Calculated properties

According to dielectric-dependent PBE0, GaN covered by GaO1.09N0.27 (remark: a learned potential made the glass) has a computed forbidden gap width of the dielectric of 3.634 eV. At the dielectric-dependent PBE0 level, GaN covered by Zr0.8Si0.2O1.71N0.19 (remark: a learned potential made the glass) shows a computed forbidden gap width of the dielectric of 5.186 eV. According to dielectric-dependent PBE0, InP covered by Hf2Y2O7 (remark: a learned potential made the glass; this method failed its lab check) has a computed forbidden gap width of the dielectric of 6.184 eV. According to dielectric-dependent PBE0, 1L MoSe2 covered by SrO (remark: a learned potential made the glass; this method failed its lab check) has a computed forbidden gap width of the dielectric of 4.125 eV.